Calculated properties

Within r2SCAN, the scandium gallium nitride Sc7GaN7 (P3m1) (remark: the magnetic order is undecided) is found to have a net moment per formula unit of 0.25 μB. BeB2O4 (Pmn21) was studied in PBE, where its magnetic moment per formula unit equals 0.00 μB. Within r2SCAN, Zr7C6Bi2 (P-3m1) is found to have a net magnetic moment of 0.00 μB per formula unit. the cesium iron aluminum fluoride CsFeAlF6 (Imma) was studied in r2SCAN, where its total magnetic moment equals 0.00 μB/formula unit. Within PBEsol+SOC, the Co-Pd compound Co7Pd2 (P-62m) (remark: another spin order may be lower) is found to have a magnetic moment of 12.45 μB/formula unit. Within SCAN, the Sr-Mn-Pb compound SrMnPb2 (P4/nmm) is found to have a total magnetic moment of 0.00 μB/formula unit. the lithium lutetium chromium oxide LiLuCrO4 (P4/nmm) was studied in r2SCAN (remark: another spin order may be lower), where its magnetic moment equals 2.00 μB per formula unit. the rubidium silver iron fluoride Rb2AgFeF6 (Fm-3m) was studied in r2SCAN, where its total magnetic moment equals 0.00 μB per formula unit.